Simulation summary

F-43m ZnTe(100)/P4/nmm BiOBr(001) interface by r2SCAN+rVV10 => interface separation energy 0.193 J m-2, minimum atom–atom distance between film and substrate 3.40 Å, interface dipole 0.183 eV
Tb2SnS5 [Pbam] by r²SCAN (remark: 4f levels left out) => electron-phonon contribution to the band gap temperature coefficient at room temperature (fixed lattice) -0.34 meV/K, electron-phonon zero-point renormalization of the band gap (fixed lattice) -89 meV, explicit electron-phonon contribution to the E_g shift at room temperature (zero-point plus thermal) -153 meV